Computed values

tetragonal PdCuAu2 (P4/mmm)
functional: r2SCAN meta-GGA
energy above the convex hull: 14 meV per atom
cohesive energy (E_coh): 3.81 eV per atom
Fermi-level density of states: 0.30 per eV per atom
bare linear specific-heat coefficient γ_b: 2.88 mJ/(mol K²)
crystal density: 15.16 g cm⁻³
heat of formation with spin-orbit effects included: -0.115 eV per atom

SrLa3Se4 (Cmmm)
functional: r²SCAN+rVV10
energy above the convex hull: 32 meV per atom
cohesive energy (E_coh): 5.45 eV per atom
Fermi-level density of states: 0.50 per eV per atom
bare linear specific-heat coefficient γ_b: 9.52 mJ/(mol K²)
crystal density: 5.97 g cm⁻³

trigonal BaLaPt (P-3m1)
functional: r²SCAN+rVV10
energy above the convex hull: 109 meV per atom
cohesive energy (E_coh): 4.91 eV per atom
Fermi-level density of states: 0.88 per eV per atom
bare linear specific-heat coefficient γ_b: 6.21 mJ/(mol K²)
crystal density: 6.30 g cm⁻³
heat of formation with spin-orbit effects included: -0.694 eV per atom

tetragonal YGa2Sb (P4/mmm)
functional: r2SCAN meta-GGA
energy above the convex hull: 192 meV per atom
cohesive energy (E_coh): 3.60 eV per atom
Fermi-level density of states: 0.28 per eV per atom
bare linear specific-heat coefficient γ_b: 2.64 mJ/(mol K²)
crystal density: 6.62 g cm⁻³
heat of formation with spin-orbit effects included: -0.513 eV per atom